[rVV10] FeI3 (iron iodide) (R-3, No. 148) (remark: doubtful): volume = 31.8 Å³ per atom
[r²SCAN+rVV10] NH4NaSO4·2H2O (P212121, No. 19), (001) surface plane, Na-terminated, with O beneath: filled surface states above valence top = 0.19 eV, tensile surface stress averaged over directions = 0.0 N/m